First-principles data

Task: estimate the r2SCAN+rVV10 result for Cs2Tl2MgBr6 in #12.
Answer: unit-cell volume 826.1 Å³, number of atoms in the cell 22 and volume per atom 37.55 Å³

Q: What does DFT-r2SCAN give for AuCd in #162?
A: The unit-cell volume is 317.8 Å³, the number of formula units Z is 8 and the volume per atom is 19.86 Å³.

Task: estimate the SevenNet-l3i5 (machine-learned potential) result for MgCu2ZnO4 in C2.
Answer: unit-cell volume (32 atoms) 365.7 Å³

Q: What does DFT-r2SCAN give for Cs2Li4BiSb in #25?
A: The unit-cell volume is 263.2 Å³ and the number of atoms in the cell is 8.

Q: What does DFT (LDA) give for PtO2 in P63mc?
A: The unit-cell volume (Z = 2) is 66.48 Å³.

Q: What does PET-MAD-S 1.6 (machine-learned potential) give for CuAu-ordered CuInSe2?
A: The unit-cell volume (4 atoms) is 98.30 Å³.

Q: What does DFT-r2SCAN give for RuPt3 in #123?
A: The unit-cell volume (Z = 1) is 59.28 Å³.

Q: What does DFT-PBEsol give for AuCu3-type YIn3 in #221?
A: The unit-cell volume (Z = 1) is 94.32 Å³.

Q: What does DFT-r2SCAN give for Mg2TiB6 in #55?
A: The unit-cell volume (36 atoms) is 347.8 Å³ and the volume per atom is 9.660 Å³.

Q: What does DFT-r2SCAN give for Ba3PdSn2O9 in #164?
A: The unit-cell volume (15 atoms) is 206.2 Å³.

Task: estimate the r2SCAN+rVV10 result for TiTa2Mo in Immm.
Answer: unit-cell volume (Z = 2) 135.7 Å³

Task: estimate the SevenNet-0 (machine-learned potential) result for Ca2GeO4 in #55.
Answer: unit-cell volume (14 atoms) 171.7 Å³ and volume per atom 12.27 Å³

Task: estimate the PBE+U result for wurtzite ZnO in #186.
Answer: unit-cell volume (4 atoms) 49.57 Å³ and volume per atom 12.39 Å³

Q: What does N12 give for Mn2Ge2STe3 in #160 (remark: not the ground state)?
A: The unit-cell volume (hexagonal axes) is 512.3 Å³ and the number of formula units Z is 3.

Task: estimate the vdW-DF3-opt2 result for Nb3WS8 in #12.
Answer: unit-cell volume 442.6 Å³, number of formula units Z 2 and volume per atom 18.44 Å³

Q: What does DFT (LDA) give for V3CoIr2 in #12?
A: The unit-cell volume is 150.0 Å³, the number of formula units Z is 2 and the volume per atom is 12.50 Å³.

Q: What does DFT (LDA) give for anatase TiO2?
A: The unit-cell volume (Z = 4) is 132.6 Å³.

Q: What does revPBE give for rock-salt LiCl?
A: The unit-cell volume is 143.7 Å³ and the number of formula units Z is 4.

Q: What does PET-OMat-S (machine-learned potential) give for TiRh2 in #65?
A: The unit-cell volume is 174.2 Å³, the number of atoms in the cell is 12 and the volume per atom is 14.52 Å³.

Task: estimate the DFT-r2SCAN result for Li2MgIn in #225.
Answer: unit-cell volume (Z = 4) 297.9 Å³

Task: estimate the DFT-PBEsol result for Ge2C in P3m1.
Answer: unit-cell volume (Z = 4) 178.5 Å³

Q: What does DFT-r2SCAN give for Ba3SrMg2S4Br4 in #38?
A: The unit-cell volume is 807.2 Å³, the number of formula units Z is 2 and the volume per atom is 28.83 Å³.

Q: What does DFT-r2SCAN give for Fe2PtCu in #123?
A: The unit-cell volume is 51.36 Å³ and the number of atoms in the cell is 4.

Task: estimate the DFT-PBE result for WVO4 in #113.
Answer: unit-cell volume 127.5 Å³ and number of formula units Z 2

Task: estimate the DFT-r2SCAN result for BaMg2Au4 in #139.
Answer: unit-cell volume (Z = 2) 302.5 Å³

Q: What does r2SCAN+D3(BJ) give for CaS2 in #205?
A: The unit-cell volume is 287.9 Å³, the number of formula units Z is 4 and the volume per atom is 23.99 Å³.

Task: estimate the DFT-r2SCAN result for ZrPtPdAu in #47.
Answer: unit-cell volume 68.02 Å³ and number of atoms in the cell 4

Q: What does MACE-MPA-0 (a learned potential that was trained on PBE), at its own relaxed structure and not DFT's give for B2 RhAl in Pm-3m?
A: The unit-cell volume is 27.02 Å³ and the number of formula units Z is 1.

Q: What does DFT-r2SCAN give for Dy4MgBi5 in #166?
A: The unit-cell volume (hexagonal axes, 30 atoms) is 932.7 Å³ and the volume per atom is 31.09 Å³.

Task: estimate the r2SCAN+rVV10 result for Ba3SbBO3 in #194.
Answer: unit-cell volume 390.7 Å³, number of atoms in the cell 16 and volume per atom 24.42 Å³

Q: What does DFT-r2SCAN give for YbAg2Si2 in #139?
A: The unit-cell volume (10 atoms) is 184.6 Å³ and the volume per atom is 18.46 Å³.

Q: What does r2SCAN+rVV10 give for LiGeTe2 in #10?
A: The unit-cell volume is 223.0 Å³, the number of formula units Z is 2 and the volume per atom is 27.88 Å³.